Computed values

HSE06+SOC run on CaInF5 (space group C2/c), electrons finished: peak relaxation-time-normalized power factor at room temperature = 3.3 ×10¹⁰ W/(m K² s), peak relaxation-time-normalized power factor at 600 K = 9.1 ×10¹⁰ W/(m K² s), peak relaxation-time-normalized power factor at 900 K = 16 ×10¹⁰ W/(m K² s)
r2SCAN+SOC run on NdPt₃B (space group P4mm, No. 99), electrons in the conduction band (remark: The undoped crystal's own electrons and holes change the coefficient by 10 μV/K or more up to 10²⁰ per cm³ at 300 K, up to 10²¹ at 600 K and up to 10²¹ at 900 K, and the second set's often at heavier doping and lower temperature too. Those values hang on the overlap, and on giving electrons and holes the same relaxation time. r2SCAN can close a real gap. In the DFT code and without spin-orbit coupling, HSE06 gives these bands no gap) finished: peak relaxation-time-normalized power factor at room temperature = 0.30 ×10¹⁰ W/(m K² s), peak relaxation-time-normalized power factor at 600 K = 0.96 ×10¹⁰ W/(m K² s), peak relaxation-time-normalized power factor at 900 K = 1.6 ×10¹⁰ W/(m K² s)
HSE06+SOC run on MgZnSe2 (space group Pmc21), electrons finished: peak relaxation-time-normalized power factor at room temperature = 1.7 ×10¹⁰ W/(m K² s), peak relaxation-time-normalized power factor at 600 K = 4.7 ×10¹⁰ W/(m K² s), peak relaxation-time-normalized power factor at 900 K = 8.4 ×10¹⁰ W/(m K² s)
r2SCAN+SOC run on zinc-blende beryllium sulfide, positive charge carriers (holes) finished: peak relaxation-time-normalized power factor at room temperature = 18 ×10¹⁰ W/(m K² s), peak relaxation-time-normalized power factor at 600 K = 53 ×10¹⁰ W/(m K² s), peak relaxation-time-normalized power factor at 900 K = 93 ×10¹⁰ W/(m K² s)
r2SCAN+SOC run on ordered Mg₀.₅Zn₀.₅Te (space group Pmn2₁, No. 31), electrons in the conduction band finished: peak relaxation-time-normalized power factor at room temperature = 10 ×10¹⁰ W/(m K² s), peak relaxation-time-normalized power factor at 600 K = 33 ×10¹⁰ W/(m K² s), peak relaxation-time-normalized power factor at 900 K = 61 ×10¹⁰ W/(m K² s)
r2SCAN+SOC run on Cs2LiVO4 (space group Cmc21), electrons (remark: The electrons are so heavy that they may hop rather than move in bands, which the calculation assumes) finished: peak relaxation-time-normalized power factor at room temperature = 7.1 ×10¹⁰ W/(m K² s), peak relaxation-time-normalized power factor at 600 K = 6.6 ×10¹⁰ W/(m K² s), peak relaxation-time-normalized power factor at 900 K = 5.4 ×10¹⁰ W/(m K² s)
HSE06+SOC run on RbAuI₃ (space group C2/m, No. 12), positive charge carriers (holes) finished: peak relaxation-time-normalized power factor at room temperature = 11 ×10¹⁰ W/(m K² s), peak relaxation-time-normalized power factor at 600 K = 26 ×10¹⁰ W/(m K² s), peak relaxation-time-normalized power factor at 900 K = 33 ×10¹⁰ W/(m K² s)
HSE06+SOC run on half-Heusler yttrium palladium bismuthide, positive charge carriers (holes) finished: peak relaxation-time-normalized power factor at room temperature = 3.5 ×10¹⁰ W/(m K² s), peak relaxation-time-normalized power factor at 600 K = 8.9 ×10¹⁰ W/(m K² s), peak relaxation-time-normalized power factor at 900 K = 15 ×10¹⁰ W/(m K² s)
r2SCAN+SOC run on half-Heusler ScPtSb, electrons in the conduction band (remark: The undoped crystal's own electrons and holes change the coefficient by 10 μV/K or more up to 10¹⁸ per cm³ at 600 K and up to 10¹⁹ at 900 K, and the second set's often at heavier doping and lower temperature too. Those values, of which some even have their sign reversed, hang on the gap, and on giving electrons and holes the same relaxation time. HSE06 gives these bands a gap of 0.79 eV) finished: peak relaxation-time-normalized power factor at room temperature = 19 ×10¹⁰ W/(m K² s), peak relaxation-time-normalized power factor at 600 K = 53 ×10¹⁰ W/(m K² s), peak relaxation-time-normalized power factor at 900 K = 88 ×10¹⁰ W/(m K² s)
HSE06+SOC run on La₄NiO₈ (space group Cmmm, No. 65), positive charge carriers (holes) finished: peak relaxation-time-normalized power factor at room temperature = 12 ×10¹⁰ W/(m K² s), peak relaxation-time-normalized power factor at 600 K = 19 ×10¹⁰ W/(m K² s), peak relaxation-time-normalized power factor at 900 K = 26 ×10¹⁰ W/(m K² s)
HSE06+SOC run on VSbO2F6 (space group P-1), electrons (remark: The electrons are so heavy that they may hop rather than move in bands, which the calculation assumes) finished: peak relaxation-time-normalized power factor at room temperature = 4.6 ×10¹⁰ W/(m K² s), peak relaxation-time-normalized power factor at 600 K = 3.2 ×10¹⁰ W/(m K² s), peak relaxation-time-normalized power factor at 900 K = 3.1 ×10¹⁰ W/(m K² s)
HSE06+SOC run on huntite (CaMg₃(CO₃)₄), electrons in the conduction band finished: peak relaxation-time-normalized power factor at room temperature = 8.8 ×10¹⁰ W/(m K² s), peak relaxation-time-normalized power factor at 600 K = 18 ×10¹⁰ W/(m K² s), peak relaxation-time-normalized power factor at 900 K = 25 ×10¹⁰ W/(m K² s)
r2SCAN+SOC run on silver arsenate (space group R3c, No. 161), electrons in the conduction band (remark: The undoped crystal's own electrons and holes change the coefficient by 10 μV/K or more up to 10¹⁹ per cm³ at 600 K and up to 10¹⁹ at 900 K, and the second set's often at heavier doping and lower temperature too. Those values hang on the gap, and on giving electrons and holes the same relaxation time. r2SCAN usually makes a gap too narrow. HSE06 gives these bands a gap of 1.40 eV) finished: peak relaxation-time-normalized power factor at room temperature = 2.9 ×10¹⁰ W/(m K² s), peak relaxation-time-normalized power factor at 600 K = 7.8 ×10¹⁰ W/(m K² s), peak relaxation-time-normalized power factor at 900 K = 14 ×10¹⁰ W/(m K² s)
HSE06+SOC run on pyrochlore cadmium pyrotantalate, positive charge carriers (holes) finished: peak relaxation-time-normalized power factor at room temperature = 38 ×10¹⁰ W/(m K² s), peak relaxation-time-normalized power factor at 600 K = 46 ×10¹⁰ W/(m K² s), peak relaxation-time-normalized power factor at 900 K = 47 ×10¹⁰ W/(m K² s)
r2SCAN+SOC run on FeSi₄P₄ (space group P1, No. 1), electrons in the conduction band (remark: The undoped crystal's own electrons and holes change the coefficient by 10 μV/K or more up to 10¹⁸ per cm³ at 900 K, and the second set's often at heavier doping and lower temperature too. Those values hang on the gap, and on giving electrons and holes the same relaxation time. r2SCAN usually makes a gap too narrow. HSE06 gives these bands a gap of 1.76 eV) finished: peak relaxation-time-normalized power factor at room temperature = 13 ×10¹⁰ W/(m K² s), peak relaxation-time-normalized power factor at 600 K = 35 ×10¹⁰ W/(m K² s), peak relaxation-time-normalized power factor at 900 K = 66 ×10¹⁰ W/(m K² s)
r2SCAN+SOC run on ordered ZnTe₀.₈S₀.₂ (space group Imm2, No. 44), positive charge carriers (holes) finished: maximum S²σ/τ at 900 K for abs(S) ≥ 100 μV/K = 17 ×10¹⁰ W/(m K² s)
HSE06+SOC run on wurtz-stannite Li₂CdSiS₄, electrons in the conduction band finished: maximum S²σ/τ at room temperature for abs(S) ≥ 100 μV/K = 2.5 ×10¹⁰ W/(m K² s), maximum S²σ/τ at 600 K for abs(S) ≥ 100 μV/K = 6.9 ×10¹⁰ W/(m K² s), maximum S²σ/τ at 900 K for abs(S) ≥ 100 μV/K = 25 ×10¹⁰ W/(m K² s)
r2SCAN+SOC run on In3AlN4 (space group Cm), electrons (remark: The undoped crystal's own electrons and holes change the coefficient by 10 μV/K or more up to 10¹⁸ per cm³ at 900 K, and the second set's often at heavier doping and lower temperature too. Those values hang on the gap, and on giving electrons and holes the same relaxation time. r2SCAN usually makes a gap too narrow. HSE06 gives these bands a gap of 1.42 eV) finished: peak relaxation-time-normalized power factor at room temperature = 1.3 ×10¹⁰ W/(m K² s), peak relaxation-time-normalized power factor at 600 K = 3.5 ×10¹⁰ W/(m K² s), peak relaxation-time-normalized power factor at 900 K = 6.4 ×10¹⁰ W/(m K² s)
HSE06+SOC run on MgSnTeO6 (space group P321), holes (remark: The holes are so heavy that they may hop rather than move in bands, which the calculation assumes) finished: peak relaxation-time-normalized power factor at room temperature = 12 ×10¹⁰ W/(m K² s), peak relaxation-time-normalized power factor at 600 K = 12 ×10¹⁰ W/(m K² s), peak relaxation-time-normalized power factor at 900 K = 13 ×10¹⁰ W/(m K² s)
HSE06+SOC run on ilmenite-type magnesium titanate, positive charge carriers (holes) finished: peak relaxation-time-normalized power factor at room temperature = 33 ×10¹⁰ W/(m K² s), peak relaxation-time-normalized power factor at 600 K = 43 ×10¹⁰ W/(m K² s), peak relaxation-time-normalized power factor at 900 K = 43 ×10¹⁰ W/(m K² s)
HSE06+SOC run on Li₂(BF₄)F (space group I4₁/amd, No. 141), positive charge carriers (holes) (remark: The holes are so heavy that they may hop rather than move in bands, which the calculation assumes) finished: peak relaxation-time-normalized power factor at room temperature = 5.8 ×10¹⁰ W/(m K² s), peak relaxation-time-normalized power factor at 600 K = 5.2 ×10¹⁰ W/(m K² s), peak relaxation-time-normalized power factor at 900 K = 4.8 ×10¹⁰ W/(m K² s)
HSE run on dysprosium oxytelluride (space group I4/mmm, No. 139), electrons in the conduction band finished: peak relaxation-time-normalized power factor at room temperature = 11 ×10¹⁰ W/(m K² s), peak relaxation-time-normalized power factor at 600 K = 22 ×10¹⁰ W/(m K² s), peak relaxation-time-normalized power factor at 900 K = 32 ×10¹⁰ W/(m K² s)
r2SCAN+SOC run on sodium persulfate (space group P-1, No. 2), positive charge carriers (holes) (remark: The holes are so heavy that they may hop rather than move in bands, which the calculation assumes) finished: peak relaxation-time-normalized power factor at room temperature = 7.8 ×10¹⁰ W/(m K² s), peak relaxation-time-normalized power factor at 600 K = 8.1 ×10¹⁰ W/(m K² s), peak relaxation-time-normalized power factor at 900 K = 8.0 ×10¹⁰ W/(m K² s)
r2SCAN+SOC run on La2Bi2Ti3O12 (space group I4/mmm), holes finished: peak relaxation-time-normalized power factor at room temperature = 24 ×10¹⁰ W/(m K² s), peak relaxation-time-normalized power factor at 600 K = 46 ×10¹⁰ W/(m K² s), peak relaxation-time-normalized power factor at 900 K = 55 ×10¹⁰ W/(m K² s)